Crystal	Space group	Functional	Remark	Total moment μ_tot [μB per formula unit]
Ca2CoIrO6	P-1	r2SCAN+U	-	0.00
Na2TeO3	P-3	r²SCAN	-	0.00
Li4MoO4	I4/m	PBEsol	another spin order may be lower	0.60
Ca3ZnAl	Cmcm	vdW-DF-cx	-	0.00
Ti2N2F	I4/mmm	r²SCAN	-	0.00
Cd32SnSe23S8	Cm	HSEsol	the magnetic order is undecided	2.00
LaMn4In8	I4/mmm	PBEsol	another spin order may be lower	10.72
Hf3O5	C2	r²SCAN	-	0.00
CdP4	P21/c	r2SCAN+rVV10	-	0.00
MnCoPtPd	Pmmm	PBE	another spin order may be lower	5.99
CuHf2Ge2Se6	Pmn21	r2SCAN+D4	-	0.00
LaNiGe	Pnma	r²SCAN	-	0.00
C15 ZrZn2	-	HSEsol	-	1.07
ErFe2Si2	I4/mmm	HISS	-	5.14
La3InBr3	Pm-3m	r2SCAN+rVV10	-	0.00
ZrTeSe2	P21/c	r2SCAN+rVV10	-	0.00
Al2CO	Pmc21	HSE06+D3	-	0.00
Ta3W	P4/nmm	r²SCAN	-	0.00
La15In4Al	P4/mmm	r²SCAN	-	3.6
Be2GeSiAs4	Pc	HSE06	-	0.00
Cs3BiTe3	Cmc21	PBE	-	0.00
VBr4F6	P21/c	r2SCAN+rVV10	-	1.00
Cr4SiN3	P63/mmc	PBEsol	not the ground state; doubtful	2.51
GdAlO3	R-3c	HSE06	other calculations of this phase find no net moment	7.0